DFT results

tetragonal BaSnF4 (space group P4/nmm) by the RPA on parting layers (on PBEsol's orbitals, with r2SCAN+rVV10's spacing and relaxation) → exfoliation energy by the RPA 11.0 meV/Å²
VZrCrRu (space group P4mm) by OFR2 → volume 14.7 Å³ per atom
orthorhombic V2CuS4 (space group Imm2), P = 20 GPa by HSE06 → density of states within about 0.2 eV of the Fermi level 0.430 states/eV per atom
rhombohedral MgIr3B (space group R-3m) by r2SCAN → resistivity times mean free path along worst axis 13.7 ×10⁻¹⁶ Ω m²
Ti3Cu2In2 (space group Cmmm) by r2SCAN → nearest neighbours (Cu–Cu) 2.43 Å, nearest neighbours (Cu–In) 2.62 Å, nearest neighbours (Ti–Cu) 2.66 Å, nearest neighbours (Ti–Ti) 2.91 Å
rhombohedral ZrNi4Al3 (space group R-3m) by r2SCAN → nearest neighbours (Ni–Al) 2.33 Å, nearest neighbours (Zr–Ni) 2.72 Å
chalcopyrite CuGaS2 (space group I-42d), (110) surface plane by r2SCAN → surface energy 0.54 J/m²
Rb2NaMgF6 (space group Fm-3m) by r2SCAN → colour CIELAB (L*) 9, colour CIELAB (a*) -4, colour CIELAB (b*) -9, colour CIELAB (C*) 10
cubic CaPt4Bi12 (space group Im-3) by r2SCAN+rVV10 → states at the Fermi level 0.51 per eV per atom
tetragonal TiCr2Al5 (space group I4/mmm) by r2SCAN → nearest neighbours (Cr–Al) 2.65 Å, nearest neighbours (Ti–Al) 2.80 Å
orthorhombic Sr2RhSi (space group Amm2) by r2SCAN → unscreened plasma energy of free electrons 3.48 eV, least unscreened plasma energy over polarisations 1.40 eV, lowest plasmon 6.53 eV, plasmonic quality −ε1/ε2 at 633 nm 0.25, sunlight absorbed by an opaque piece 48 %
orthorhombic Y3AlO6 (space group Cmc2_1), (010) surface plane, terminated by 2 O, with O beneath, from the bulk band edges by HSE06 → surface electron affinity 1.89 eV